Calculated properties

Within r²SCAN+rVV10, Sm2MgS4 in Fd-3m is found to have a V/N of 25.7 Å³ per atom.
Within GGA-PBEsol, tetragonal FeIrLaSi$_{2}$ in I$\bar{4}$m2 is found to have a V/N of 16.6 Å³ per atom.